- LiAgCuMg₄In₂AlS₁₀ (space group C2): r²SCAN unit cell volume 881.2 Å³, number of formula units Z 2
- SiSn (space group P6₃/mmc): MACE-MPA-0 (machine-learned potential) unit cell volume 92.51 Å³, number of formula units Z 2, volume per atom 23.13 Å³
- ZrCrB₄ (space group Cmmm): r²SCAN unit cell volume 217.2 Å³, number of formula units Z 4
- BaPt₃P (space group P4mm): vdW-DF2 (remark: doubtful: it relaxed to a cell whose proportions differ from the given one's by over 8%) unit cell volume (5 atoms) 111.1 Å³, volume per atom 22.22 Å³
- Hf₂CrMn (space group Fm3̄m): MACE-MPA-0 (machine-learned potential) unit cell volume 261.0 Å³, number of atoms in the cell 16
- HgZnSeTe (space group P3m1): BLYP unit cell volume 374.4 Å³, number of formula units Z 3
- antiperovskite Cr3GaN (space group Pm-3m): PBEsol unit cell volume (5 atoms) 54.20 Å³
- orthorhombic CsPbBr₃: r²SCAN unit cell volume 765.6 Å³, number of formula units Z 4
- NiAl₂O₄ (space group Fd3̄m): PET-OMat-S (machine-learned potential) unit cell volume (Z = 8) 545.2 Å³
- Co₄Mn₃Fe (space group Im3̄m): MEAM (force field) unit cell volume 183.3 Å³, number of formula units Z 2
- ScInTe₂ (space group Cm): r²SCAN+SOC unit cell volume 249.0 Å³, number of formula units Z 2, volume per atom 31.13 Å³
- TiIrRhSn (space group I4̄m2): HSE06 unit cell volume 123.5 Å³, number of atoms in the cell 8, volume per atom 15.44 Å³
- LaRuIrB₂ (space group I4̄m2): LDA unit cell volume (10 atoms) 151.1 Å³
- MgCd₃Te₄ (space group Pmm2): PET-OMat-S (machine-learned potential) unit cell volume 286.9 Å³, number of formula units Z 1
- Hf₂SiC (space group P6₃/mmc): MACE-MPA-0 (machine-learned potential) unit cell volume 124.8 Å³, number of formula units Z 2
- PdCrSe4 (space group P2/m): vdW-DF-cx unit cell volume 119.8 Å³, number of formula units Z 1
- LaSbSiO₆ (space group P6̄c2): r²SCAN unit cell volume (18 atoms) 227.2 Å³, volume per atom 12.62 Å³
- CaMg₂NP (space group P4/mmm): PET-OMAD-S (machine-learned potential) unit cell volume 81.78 Å³, number of formula units Z 1, volume per atom 16.36 Å³
- NbNO (space group I4₁md): OFR2 unit cell volume (Z = 4) 156.9 Å³, volume per atom 13.08 Å³
- In4BiTe3 (space group I4/mmm): r²SCAN unit cell volume 484.2 Å³, number of formula units Z 2
- Fe₃Co₈Ga (space group Immm): PBE unit cell volume 274.6 Å³, number of atoms in the cell 24, volume per atom 11.44 Å³
- Ni7GaAs2 (space group I4/mmm): MACE-MPA-0 (machine-learned potential) unit cell volume (Z = 2) 255.2 Å³
- Ag2CoCl4 (space group I-42m): r²SCAN+U unit cell volume 382.9 Å³, number of atoms in the cell 14, volume per atom 27.35 Å³
- Ca2HfO3 (space group P63/mmc): r²SCAN unit cell volume (12 atoms) 152.4 Å³